- Ir$_{2}$Si/Si(001) contact, with segregated F: r2SCAN with HSE06 band edges (remark: this method failed its lab check) electron barrier 0.73 eV, hole barrier 0.39 eV
- U2PdC2 (space group I4/mmm): DFT-r2SCAN (remark: doubtful) formation energy -0.37 eV per atom
- monoclinic ordered AgCdIn$_{0.5}$Ga$_{0.5}$ (space group Pm, monoclinic), biaxial ε$_{∥}$ = +2.4%, (001) plane: DFT-HSE06 (remark: doubtful: it relaxed to a cell whose proportions differ from the given one's by over 8%) calculated band gap 0.00 eV
- Sn4Ge2Si3C3 (space group Cm): DFT-PBEsol density of states within about 0.4 eV of the Fermi level 0.217 states/eV per atom, shear modulus (Hill average) 42.26 GPa, Young's modulus (Hill average) 109.0 GPa, highest zone-centre vibration of the computed cell 596.4 cm⁻¹, energy of mixing from Ge2SiC and Sn2SiC in the P3m1 structure 7.361 meV/atom, Poisson's ratio (Hill average) 0.289
- Fe3Si on AlGaN2(000-1): DFT-r2SCAN interface energy 1.96 J/m²
- orthorhombic Ca$_{5}$F$_{2}$N$_{4}$Ti (space group Amm2, orthorhombic): DFT-r2SCAN nearest neighbours (Ti–N) 1.94 Å, nearest neighbours (Ca–N) 2.23 Å, nearest neighbours (Ca–F) 2.33 Å
- α-alumina, calcium-for-aluminum substitution complexed with an interstitial copper atom: DFT-HSE06 (remark: Ca_Al–Cu_i(+3) may not be converged) binding energy (positive if they attract) (Ca_Al(0) + Cu_i(+3) → Ca_Al–Cu_i(+3)) 0.66 eV
- amorphous Hf-Zr-Y-O-N (cation ratio Hf:Zr:Y = 76:17:7, N/(N+O) = 0.47): r2SCAN+rVV10 (remark: a learned potential made the glass) electronic dielectric constant 5.95, static dielectric constant 26.7
- TiSi5C6 (space group P3m1): DFT-PBEsol bulk modulus 211 GPa
- rhombohedral NaO$_{12}$Ti$_{2}$V$_{3}$ (space group R$\bar{3}$c, rhombohedral): r2SCAN shifted to the HSE06 gap refractive index at 589 nm (across c) 2.21, refractive index at 589 nm (along c) 2.17
- tetragonal Cl$_{5}$CuFr$_{2}$ (space group I4mm, tetragonal): r2SCAN+rVV10 energy above hull 40 meV/atom, density 4.36 g/cm³, formation energy with spin-orbit coupling -1.477 eV/atom
- CeH2P2O6 (space group P-3m1), isolated sheet, 3-layer: HSE06+D3 cleavage energy 0.22 J/m²